Formula	Space group	Functional	Result
IrTe2Br	Cmcm	optB86b-vdW	cell volume (Z = 4) 444.2 Å³
InAuSb	F-43m, No. 216	DFT-r2SCAN	cell volume 303.3 Å³; number of formula units Z 4
Hf3Pt2NiSi3	Imm2, No. 44	DFT-PBEsol	cell volume 313.8 Å³; number of formula units Z 2
ZrNbO4F	P222_1, No. 17	DFT-r2SCAN	cell volume (14 atoms) 186.6 Å³; volume per atom 13.33 Å³